Simulation summary

Q: What does r2SCAN give for Zn2AuSrSi (Fmm2)?
A: The conventional cell volume (Z = 4) is 397.6 Å³.

Q: What does PET-OMat-S (machine-learned potential) give for ZnCu3SSe3 (Pm)?
A: The volume of the unit cell is 164.2 Å³ and the number of formula units Z is 1.

Task: estimate the LDA result for Ga6Se7 (P2_1/m).
Answer: unit cell volume 539.4 Å³ and number of atoms in the cell 26

Q: What does LDA give for AlIn3AsSb3 (R3m)?
A: The volume of the unit cell (hexagonal axes) is 739.5 Å³ and the number of formula units Z is 3.

Task: estimate the MACE-MPA-0 (machine-learned potential) result for PdFe3 (C2/m) (remark: not the ground state).
Answer: cell volume (Z = 2) 105.5 Å³

Q: What does PBE give for hcp Ag (P63/mmc)?
A: The volume of the conventional unit cell (2 atoms) is 35.71 Å³.

Q: What does GFN1-xTB (tight binding) give for Ge15Si (Pm)?
A: The conventional cell volume is 387.4 Å³ and the number of formula units Z is 1.

Q: What does rev-vdW-DF2 give for AuN2Se (P-1)?
A: The cell volume V (Z = 2) is 190.8 Å³.

Q: What does BEEF-vdW give for alpha-strontium metasilicate (C2/c)?
A: The conventional cell volume (Z = 12) is 930.6 Å³ and the volume per atom is 15.51 Å³.

Q: What does vdW-DF3-opt2 give for CsGeB3O7 (Pna21)?
A: The cell volume V is 651.4 Å³ and the number of formula units Z is 4.

Q: What does PBEsol give for TaHfN2 (C2/m)?
A: The volume of the unit cell (24 atoms) is 268.1 Å³ and the volume per atom is 11.17 Å³.

Task: estimate the SevenNet-l3i5 (machine-learned potential) result for CuAl2-type dichromium boride.
Answer: unit cell volume 113.0 Å³ and number of atoms in the cell 12

Task: estimate the r2SCAN result for Au4SrBa (Immm).
Answer: unit-cell volume 323.2 Å³, number of formula units Z 2 and volume per atom 26.93 Å³

Q: What does PET-OMat-S (machine-learned potential) give for WV4Ta (F-43m)?
A: The conventional cell volume is 353.1 Å³ and the number of formula units Z is 4.

Task: estimate the r2SCAN+D3(BJ) result for SnBaNa2O4 (I-42m).
Answer: cell volume 251.7 Å³ and number of formula units Z 2

Q: What does r2SCAN give for BeWB (Pnma)?
A: The volume of the conventional unit cell (12 atoms) is 113.5 Å³.